Computed values

Within GGA-PBEsol, In3Ga2AlN6 [P3m1] is found to have a cell volume (12 atoms) of 159.0 Å³ and a volume per atom of 13.25 Å³.
SrMg5As4 [P-3m1] was studied in GGA-PBEsol, where its cell volume V equals 227.9 Å³ and its number of atoms in the cell equals 10.
In2GaP2As [I-4m2] was studied in GFN1-xTB (tight binding), where its unit cell volume equals 302.2 Å³, its number of formula units Z equals 2 and its volume per atom equals 25.18 Å³.
HfTi2B6 [P6/mmm] was studied in r2SCAN meta-GGA, where its volume of the conventional unit cell (9 atoms) equals 80.82 Å³.
Li3AlF6 [C2/m] was studied in r2SCAN meta-GGA, where its unit cell volume (20 atoms) equals 190.0 Å³.
double perovskite Sr2LuBiO6 was studied in r²SCAN+rVV10, where its cell volume V (20 atoms) equals 287.4 Å³.
Cs3PtO3I [P63/m] was studied in r2SCAN meta-GGA, where its conventional cell volume (16 atoms) equals 509.0 Å³ and its volume per atom equals 31.81 Å³.
Within r2SCAN meta-GGA, VNi2Si3 [P-4m2] is found to have a volume of the conventional unit cell (Z = 1) of 79.25 Å³ and a volume per atom of 13.21 Å³.
Within PET-OMAD-S (machine-learned potential), Cs2KAlCl6 [Fm-3m] is found to have a unit-cell volume of 1174 Å³ and a number of formula units Z of 4.
Within GGA-PBEsol, Pd4Cu2InGa [I4/mmm] is found to have a volume of the unit cell (16 atoms) of 229.0 Å³.
Zr8C3O2 [C2/m] was studied in r2SCAN meta-GGA, where its cell volume (26 atoms) equals 400.7 Å³.
Fe2P2O7 [P21/c] was studied in PET-OMat-S (machine-learned potential), where its cell volume V (22 atoms) equals 253.1 Å³.
ScPtAl4Ge2 [R-3m] was studied in r2SCAN meta-GGA, where its volume of the conventional unit cell (hexagonal axes, 24 atoms) equals 445.2 Å³.
Ag2MgSiS4 [Pc] was studied in r2SCAN meta-GGA, where its unit-cell volume equals 346.9 Å³ and its number of atoms in the cell equals 16.
Within r2SCAN meta-GGA, orthorhombic MgGeN2 is found to have a unit-cell volume of 187.8 Å³, a number of formula units Z of 4 and a volume per atom of 11.74 Å³.
Within GGA-PBEsol, BaCu2Si [P63/mmc] is found to have a unit-cell volume of 164.8 Å³ and a number of formula units Z of 2.
Within r2SCAN meta-GGA, NdRh6InB2 [P4/mmm] is found to have a conventional cell volume of 145.1 Å³ and a number of atoms in the cell of 10.
AgGaO(SeO4) [C2/c] was studied in r2SCAN meta-GGA, where its cell volume V (32 atoms) equals 394.9 Å³.
alpha-NaAlO2 was studied in GGA-PBEsol, where its unit cell volume (hexagonal axes, 12 atoms) equals 113.8 Å³ and its volume per atom equals 9.480 Å³.
Ca3Cu2Zn2Bi4 [P-3m1] was studied in r²SCAN+rVV10, where its conventional cell volume equals 280.2 Å³, its number of atoms in the cell equals 11 and its volume per atom equals 25.47 Å³.
MgAgCu2 [I4/mmm] was studied in r2SCAN meta-GGA, where its volume of the unit cell (8 atoms) equals 115.6 Å³.
Within GGA-PBE, CaMg2S3O12 [P63/m] is found to have a cell volume of 468.2 Å³ and a number of formula units Z of 2.
Al3B2As5 [Imm2] was studied in GGA-PBEsol, where its unit cell volume (20 atoms) equals 377.3 Å³.
Within DFT-LDA, ZrGe2O6 [P-31m] is found to have a unit cell volume of 91.98 Å³ and a number of formula units Z of 1.